Sc3TiO (space group Pm-3m, cubic), lattice fixed to that of Sc3SnO by PBEsol+DMFT -> largest lasting magnetic moment of any d shell in the paramagnetic regime 0.977 μ_B, largest unscreened (instantaneous) d-shell local moment 1.890 μ_B, effective mass enhancement 1.444
DyAsTe (space group Pnma, orthorhombic) by r2SCAN -> optical dielectric constant 18.2, ionic part of the relative permittivity 6.58, refractive index 4.27, optical anisotropy Δn 0.597, normal-incidence reflectivity from ε∞ 0.385, electronic polarizability 15.4 Å³ per formula unit
Rb3Sc(BO3)2 (space group P-3m1, trigonal) by r2SCAN -> electron effective mass 0.62 m_0
Cd4Hg2STe5 (space group P3m1, trigonal), (0001) biaxial strain, ε∥ = +2%, ε⊥ = 0 by PET-OMAD-S (machine-learned potential) -> strain energy per atom 7.421 meV/atom, mean in-plane stress (negative in compression) 1.743 GPa
CaLa3AlS7 (11-20) surface (space group P6_3, hexagonal) by r2SCAN -> surface energy per unit area 0.73 J/m²
Ga3AlAs2Sb2 (space group Pmm2, orthorhombic), lattice fixed to that of Ga3AlP2Sb2 by evGW@r²SCAN -> computed band-gap energy 1.12 eV
YFeAl4 (space group P2_1/m, monoclinic) by r2SCAN -> 4d orbital population per Y atom (occupied states) 2.3, EF-referenced center of mass of the occupied Y 4d partial DOS -2.39 eV, 3d orbital population per Fe atom (occupied states) 7.0, EF-referenced center of mass of the occupied Fe 3d partial DOS -2.08 eV, 3p orbital population per Al atom (occupied states) 2.2, EF-referenced center of mass of the occupied Al 3p partial DOS -3.33 eV
Ag8TiSe6 (space group Pmn21) by r²SCAN shifted to the HSE06 gap -> real part of the refractive index for E ∥ a at 589 nm 3.99, index of refraction for b-polarized light (589 nm) 4.09, nc(589 nm) 4.24
Sc4Hf (space group Cmmm, orthorhombic) by r2SCAN -> atomisation energy per atom including spin-orbit effects 4.30 eV per atom
TeSe4 (space group Cc, monoclinic) by r²SCAN+rVV10 -> in-plane effective electron mass m*e,∥ 1.2 m_0, electron DOS effective mass 3.1 m_0, effective density of states in the conduction band at room temperature 1.4e+20 cm^-3, energy separation to the next conduction band 0.21 eV, hole mass 0.88 m_0, hole mass mh along the layers 0.60 m_0
GaSnO(BO3) (space group Pnma, orthorhombic), n-type conduction by HSE06 with spin–orbit coupling -> Seebeck coefficient (1e+18 cm⁻³ doping, 900 K) -760 μV K⁻¹, Seebeck coefficient (1e+19 cm⁻³ doping, 900 K) -561 μV K⁻¹, Seebeck coefficient (1e+20 cm⁻³ doping, 900 K) -363 μV K⁻¹, Seebeck coefficient (1e+21 cm⁻³ doping, 900 K) -164 μV K⁻¹
RbHCl (space group P2_1/c, monoclinic) by r²SCAN+rVV10 -> energy above hull (E_hull) 55 meV/atom, E_coh per atom 2.96 eV per atom, theoretical density 2.26 g cm⁻³
SrPdGe (space group P2_1/c, monoclinic) by r2SCAN -> single-crystal elastic constant C46 -1.2 GPa
Ga4AlN2As3 (space group R3m, rhombohedral) by PBEsol -> frequency of the lowest Γ-point optical mode (negative values denote imaginary frequencies) 45.52 cm⁻¹
SrTi2Ir3 (space group P4/mmm), on the lattice of LaTi2Ir3 by PBEsol -> electronic density of states near the Fermi level (within about 0.2 eV) 0.616 states/eV per atom
Ba5YS6 (space group C2/m, monoclinic) by r²SCAN+rVV10 -> maximum ρλ over the transport axes 59.1 ×10⁻¹⁶ Ω m²
C10H8CaF4O6 (space group C2/c, monoclinic) by r²SCAN+rVV10 -> computed band-gap energy 3.56 eV
C20H20N4 (space group P-1, triclinic) by r²SCAN+rVV10 -> me* at 11° from a 1.7 m_0, electron effective mass at 24° from the normal to the ac plane 7.0 m_0, electron effective mass in a direction tilted 21 degrees from the perpendicular to the ab plane 16 m_0
Ta2Nb5W (space group I4/mmm) by r2SCAN -> single-crystal elastic constant C11 251 GPa, single-crystal elastic constant C12 187 GPa, single-crystal elastic constant C13 154 GPa, single-crystal elastic constant C33 282 GPa, single-crystal elastic constant C44 29.1 GPa, single-crystal elastic constant C66 64.5 GPa
a-SiYAlON (28.2 at.% Si, 9.7 at.% Y, 2.4 at.% Al, 29.8 at.% O and 29.8 at.% N) by r²SCAN+rVV10 (remark: a learned potential made the glass) -> clamped-ion relative permittivity 3.61, εs 10.2
CuO (space group P3_221, trigonal) by r²SCAN+U -> bulk elastic modulus 156 GPa
Ag2F5 (space group P-1, triclinic), T = 300 K by r2SCAN -> median phonon mean free path for heat conduction 3.5 nm, median speed of heat-carrying phonons 1.6 km/s, median lifetime of the phonons responsible for heat conduction 2.4 ps
YHf2N3 (space group P-3m1, trigonal), ε = +2% along [0001], all other strain components zero by HSE06 -> frequency of the lowest Γ-point optical mode (negative values denote imaginary frequencies) 97.96 cm⁻¹
ScCu4Ag (space group F-43m, cubic) by r2SCAN (remark: metallic, and in good metals electrons carry most of the heat) -> bulk/shear modulus ratio 2.56, longitudinal sound velocity 4.97 km/s, transverse sound velocity 2.52 km/s, average sound velocity 2.82 km/s, Debye characteristic temperature 350 K, minimum lattice thermal conductivity 0.96 W m⁻¹ K⁻¹
Mn3Pd4Sn (space group I4/mmm, tetragonal) by r2SCAN -> Vzz(Pd) -3.62 ×10²¹ V/m², Pd-site field-gradient asymmetry parameter 0.85, modulus of the palladium nuclear quadrupole coupling e²Qq/h 57.8 MHz, Pd NQR frequency ν_NQR (highest line) 15.7 MHz, Vzz(Sn) 0.39 ×10²¹ V/m², Sn-site field-gradient asymmetry parameter 0.00
KLaSe2 (space group P6_3/mmc, hexagonal) by HSE06 -> computed band-gap energy 2.96 eV
full-Heusler Ni2NbGa by r2SCAN -> single-axis rms displacement u_rms (Ni, 0 K) 0.054 Å, single-axis rms displacement u_rms (Nb, 0 K) 0.036 Å, single-axis rms displacement u_rms (Ga, 0 K) 0.041 Å
SmRhBi (space group Pnma, orthorhombic) by r2SCAN -> shear elastic modulus 33.3 GPa, modulus of elasticity 90.1 GPa, Poisson ratio (ν) 0.35, theoretical density 11.1 g cm⁻³, B 101 GPa, universal elastic anisotropy index 0.65
Na3PaF7 (space group Cm, monoclinic) by HSE06 -> computed direct band gap 3.12 eV
A-type Eu2O3 (space group P-3m1), at 600 K by r2SCAN -> phonon frequency below which 50% of the heat is carried for a grain size of 100 nm 79 cm⁻¹, phonon frequency below which 90% of the heat is carried for a grain size of 100 nm 338 cm⁻¹
Au4Sn2Bi3 (010) surface (space group C2/m, monoclinic), t_film = 6.3 Å by PBEsol -> electronic density of states near the Fermi level (within about 0.2 eV) 0.379 states/eV per atom
MnGa2I2Cl6 (space group C2/m) by r²SCAN with spin–orbit coupling -> magnetocrystalline anisotropy K 0.0073 MJ/m³, E_MCA 0.015 meV per magnetic atom, spin contribution to the magnetization 0.18 T